Computed values

Compound; Symmetry; measured; Method; Remark; Result
LaRhPdAl2; P4/nmm; -; DFT-r2SCAN; -; "PDOS(EF) of lanthanum 5d orbitals per eV per atom of La 0.84; PDOS(EF) of lanthanum 4f orbitals per eV per atom of La 0.070; PDOS(EF) of palladium 4d orbitals per eV per atom of Pd 0.19; PDOS(EF) of rhodium 4d orbitals per eV per atom of Rh 0.20; PDOS(EF) of aluminum 3p orbitals per eV per atom of Al 0.46"
Co4Ni; P213; Ni0.2Co0.8 (alloy, hcp, P63/mmc): saturation magnetisation = 1.635 T; DFT-r2SCAN; -; "largest atomic magnetic moment 2.00 μB; Js 1.74 T; absolute spin polarisation at the Fermi level 72 %; ferromagnetic stabilization energy relative to the lowest competing magnetic order 220 meV per magnetic atom"
cubic Mg6GeO8; Fm-3m, No. 225; -; rigid-ion Morse (force field); -; "longitudinal wave velocity of the polycrystalline aggregate 8.327 km s⁻¹; vt (polycrystal) 4.774 km s⁻¹; Debye temperature (elastic) 729.2 K"
rhombohedral NaBa3TaO6; R-3c, No. 167; -; r2SCAN shifted to the HSE06 gap; -; "photon energy at which the direct absorption coefficient reaches 1 μm⁻¹ 5.09 eV; calculated absorption onset relative to the band gap 0.16 eV; photon energy at which the direct absorption coefficient reaches 10 μm⁻¹ 5.63 eV; coefficient of direct absorption for 589 nm light 0.00 per μm; ideal solar cell efficiency η (thickness L = 0.5 μm, direct absorption) 0.0 %"
monoclinic ZrV3O9; Cc, No. 9; -; r2SCAN+U; -; "modulus of rigidity 24 GPa; Young modulus 59 GPa"
CaAg3; P63/mmc; -; DFT-r2SCAN; -; "n(Ag 4d) per atom summed over filled states 9.9; silver 4d band centre (filled states only, Fermi level at zero) -4.89 eV"
monoclinic Sr3Al2P4; C2/c, No. 15; -; r2SCAN+D3(BJ)-ATM; doubtful: it includes the strain energy of another functional's geometry; ΔEf -1.20 eV atom⁻¹
L12 TiRh3; -; band gap = 0 eV (a metal, no gap); r2SCAN+rVV10; -; calculated band gap 0.00 eV
monoclinic Rb3Pb2PaSe6; C2/m, No. 12; -; r2SCAN+rVV10; -; ΔEf -1.32 eV atom⁻¹
Bi4Se3O4; Amm2; -; HSE03; -; V/N 19.7 Å^3/atom
RbLi2(BH4)3; P6222; -; DFT-HSE06; -; "calculated smallest direct band-gap energy Eg,dir 7.64 eV; calculated band gap in the presence of spin-orbit coupling 7.64 eV"
tetragonal RbKH2Cl4; I422, No. 97; -; DFT-r2SCAN; -; "average net Bader charge per Rb atom 0.87 e; average net Bader charge per K atom 0.88 e; average net Bader charge per H atom 0.42 e; average net Bader charge per Cl atom -0.65 e"